DFT results

When C4NZr5 (R-3m, #166) is calculated with r²SCAN, the electric field gradient Vzz at N is -0.94 ×10²¹ V/m², the asymmetry parameter of the electric field gradient at N is 0.00, the absolute value of the nuclear quadrupole coupling constant of nitrogen is 0.467 MHz and the highest N NQR frequency is 0.350 MHz.

We ran r2SCAN+U+rVV10 on FI2InV (P4/mmm, #123) and found that its electric field gradient Vzz at In is -0.047 ×10²¹ V/m², its asymmetry parameter of the electric field gradient at In is 0.00, its absolute value of the nuclear quadrupole coupling constant of indium is 0.883 MHz, its highest In NQR frequency is 0.147 MHz, its electric field gradient Vzz at V is -7.97 ×10²¹ V/m² and its asymmetry parameter of the electric field gradient at V is 0.00.